Calculated properties

| Crystal | Symmetry | Functional | Cell volume V (16 atoms) [Å³] |
|---|---|---|---|
| CaPd2Sn | Fm-3m | DFT (PBE) | 312.3 |